Calculated properties

Q: What does GGA-PBEsol give for Hg3Li (P6_3/mmc, hexagonal)?
A: The square-wire resistivity ρ (w = 8 nm, T = 300 K) is 23.7 μΩ-cm.

Q: What does GGA-PBEsol give for LaRuGe3 (I4mm)?
A: The square-wire resistivity ρ (w = 8 nm, T = 300 K) is 30.2 μΩ-cm.

Q: What does GGA-PBEsol give for NaCa2Cu3Sb3 (P-6m2)?
A: The square-wire resistivity ρ (w = 8 nm, T = 300 K) is 28.2 μΩ-cm.

Q: What does GGA-PBEsol give for AlV2C MAX phase?
A: The square-wire resistivity ρ (w = 8 nm, T = 300 K) is 21.2 μΩ-cm.

Q: What does GGA-PBEsol give for InTi3B (Pm-3m, cubic)?
A: The square-wire resistivity ρ (w = 8 nm, T = 300 K) is 72.5 μΩ-cm.

Q: What does GGA-PBEsol give for Ni2MgP2 (I4/mmm, tetragonal)?
A: The square-wire resistivity ρ (w = 8 nm, T = 300 K) is 20.6 μΩ-cm.

Q: What does GGA-PBEsol give for SnTi4C3 (R-3m, rhombohedral)?
A: The square-wire resistivity ρ (w = 8 nm, T = 300 K) is 32.8 μΩ-cm.

Q: What does GGA-PBEsol give for PbCdYb2 (P4/mmm, tetragonal)?
A: The square-wire resistivity ρ (w = 8 nm, T = 300 K) is 20.3 μΩ-cm.

Task: estimate the GGA-PBEsol result for Cu2CaSi2 (I4/mmm, tetragonal).
Answer: square-wire resistivity ρ (w = 8 nm, T = 300 K) 16.7 μΩ-cm

Task: estimate the GGA-PBEsol result for Ti4Mg2C3O3 (P-3m1, trigonal).
Answer: square-wire resistivity ρ (w = 8 nm, T = 300 K) 28.2 μΩ-cm

Task: estimate the GGA-PBEsol result for Cu2LuSi2 (I4/mmm, tetragonal).
Answer: square-wire resistivity ρ (w = 8 nm, T = 300 K) 30.9 μΩ-cm

Q: What does GGA-PBEsol give for LiAu3 (Pm-3m)?
A: The square-wire resistivity ρ (w = 8 nm, T = 300 K) is 25.0 μΩ-cm.

Task: estimate the GGA-PBEsol result for Ir2TcW (Pmm2, orthorhombic).
Answer: square-wire resistivity ρ (w = 8 nm, T = 300 K) 14.6 μΩ-cm

Q: What does GGA-PBEsol give for ThAsTe (I4/mmm, tetragonal)?
A: The square-wire resistivity ρ (w = 8 nm, T = 300 K) is 76.9 μΩ-cm.

Q: What does GGA-PBEsol give for Ni2CaGe2 (I4/mmm, tetragonal)?
A: The square-wire resistivity ρ (w = 8 nm, T = 300 K) is 25.4 μΩ-cm.